| compound | symmetry | functional | lightness in the CIE L*a*b* color space | a* (CIELAB colour) | CIELAB yellow-blue coordinate b* | chroma C* |
|---|---|---|---|---|---|---|
| B4Ir3La2Rh2 | Fmmm | r2SCAN | 75 | 3 | 7 | 8 |
| BaAg3Cd2 | P6/mmm | r2SCAN | 86 | 3 | 5 | 6 |